Calculated properties

At the r2SCAN+rVV10 with HSE06 band edges level, a H interstitial defect in cubic Li₃TlTiS₄ in P4̄3m, cubic shows a ZPL (h⁺ capture at q = -1) of 2.22 eV, a structural relaxation energy after a defect of charge -1 captures a hole of 1.02 eV, an emission maximum assuming radiative hole capture by a center of charge -1 of 1.20 eV and a photoluminescence linewidth at 300 K for recombination of a valence-band hole with the defect in charge state -1 of 0.56 eV.
According to r2SCAN with HSE06 band edges, Si replacing As in monoclinic AgSnO(AsO₄) in C2/c, monoclinic (remark: further charges may be stable) has a no-phonon line energy for electron trapping by the defect in charge state 0 of 1.16 eV, a Franck-Condon shift dFC for capture of an electron by a center of charge 0 of 0.83 eV, a mean phonon energy Eph for capture of an electron by the 0 charge state of 55 meV, a lower limit on the Huang–Rhys factor for electron capture by a center of charge 0 of 15.0 and a classical energy barrier to non-radiative electron capture by the defect in charge state 0 of 0.03 eV.